Simulation summary

According to MACE-MPA-0+D3(BJ) (machine-learned potential), Mo2SSe3 (P2/m) has a unit cell volume of 235.5 Å³ and a number of formula units Z of 2.
At the PBEsol level, NiSi (P4/nmm) shows a cell volume of 45.35 Å³, a number of formula units Z of 2 and a volume per atom of 11.34 Å³.
According to PBEsol, PbK₄O₃ (Cc) has a conventional cell volume (32 atoms) of 699.2 Å³ and a volume per atom of 21.85 Å³.
According to r2SCAN+rVV10, SnBi₂S₄ (P6₃mc) has a conventional cell volume of 359.8 Å³ and a number of formula units Z of 2.
According to r2SCAN+U, AuCu₁₆La₁₅O₄₈ (Cm) has a volume of the unit cell of 1870 Å³ and a number of formula units Z of 2.
At the r2SCAN level, Mg₃SiS₄Br₂ (P2₁) shows a unit cell volume of 434.6 Å³ and a number of atoms in the cell of 20.
According to r2SCAN, Mg3Ga2Se6 (R3) has a unit-cell volume (hexagonal axes) of 875.8 Å³, a number of formula units Z of 3 and a volume per atom of 26.54 Å³.
According to r2SCAN+U, Na2CuTiO4 (P-1) has a unit-cell volume (Z = 2) of 171.7 Å³.
According to mBEEF, BaO (F-43m) has a cell volume V (Z = 4) of 206.5 Å³ and a volume per atom of 25.82 Å³.
According to PW91, SiSn (P3m1) has a unit cell volume of 281.2 Å³, a number of formula units Z of 5 and a volume per atom of 28.12 Å³.
At the r2SCAN level, InAlPSb (P3m1) shows a conventional cell volume of 110.0 Å³, a number of formula units Z of 1 and a volume per atom of 27.50 Å³.
At the r2SCAN level, Al₆N₅Sb (Cm) shows a unit cell volume (24 atoms) of 324.7 Å³.
At the r2SCAN level, HgCu₂SiTeS₃ (Cm) shows a volume of the unit cell of 340.5 Å³ and a number of atoms in the cell of 16.
According to r2SCAN, In₅CuSr (I4mm) has a cell volume V (42 atoms) of 1069 Å³.
According to SevenNet-l3i5 (machine-learned potential), Bi₂SnMg (R3m) has a volume of the unit cell (hexagonal axes, Z = 3) of 477.5 Å³.
According to r2SCAN, BiPb (P6̄m2) has a cell volume (2 atoms) of 62.62 Å³.
According to PBE, W₂Ti (Fmmm) has a unit cell volume (Z = 4) of 193.5 Å³.
According to MACE-MPA-0 (machine-learned potential), Pt₃Fe₂VTi₆N₃ (C2/m) has a unit cell volume of 383.0 Å³ and a number of atoms in the cell of 30.
At the PET-OMat-S (machine-learned potential) level, Si2Ge3C3 (R3m) shows a unit-cell volume (hexagonal axes, 24 atoms) of 336.1 Å³.
According to PET-MAD-S 1.6 (machine-learned potential), NiCu8Sb3 (I-4m2) has a conventional cell volume of 340.7 Å³ and a number of atoms in the cell of 24.
At the r2SCAN level, HgTcTi₂ (P4/mmm) shows a unit-cell volume (Z = 1) of 66.44 Å³.
According to r2SCAN+rVV10, In₄ZnP₄S (R3m) has a volume of the unit cell (hexagonal axes) of 732.9 Å³ and a number of atoms in the cell of 30.
According to r2SCAN, Os₃Mn₃Si₂P (P6̄2m) has a unit-cell volume of 121.8 Å³ and a number of atoms in the cell of 9.
At the PBEsol level, GaZn₃Ag₄Ca₂ (P4̄m2) shows a unit cell volume of 196.7 Å³ and a number of atoms in the cell of 10.
According to r2SCAN, CaC2 (P42/mnm) has a conventional cell volume (6 atoms) of 103.8 Å³ and a volume per atom of 17.30 Å³.
According to PBE, Ir2Al9 (P21/c) has a cell volume V of 361.5 Å³ and a number of formula units Z of 2.
At the PBEsol level, BiMgCa₂As (Cmc2₁) shows a unit cell volume (Z = 4) of 542.0 Å³.
According to GAM, ZnHg₂CdTeS₃ (Amm2) has a volume of the unit cell of 455.6 Å³ and a number of atoms in the cell of 16.
According to PET-OMat-S (machine-learned potential), InAgSSe (R3m) has a cell volume V (hexagonal axes, Z = 3) of 259.8 Å³.
At the r2SCAN+rVV10 level, Ba₂NBr (P3̄m1) shows a cell volume V (Z = 1) of 112.1 Å³.
At the PET-OMat-S (machine-learned potential) level, FePt₂CuO₄ (C2/m) (remark: doubtful: it relaxed to a cell whose proportions differ from the given one's by over 8%) shows a cell volume V of 186.1 Å³ and a number of formula units Z of 2.
According to MACE-MPA-0 (machine-learned potential), AlPtCoTi (Pmma) has a volume of the conventional unit cell (8 atoms) of 110.9 Å³ and a volume per atom of 13.86 Å³.